a-HfO2 on a Si(100) substrate; r2SCAN with dielectric-dependent hybrid r2SCAN band edges (remark: a learned potential made the glass; doubtful; this method failed its lab check); CBM of HfO2 above the VBM of Si: 2.19 eV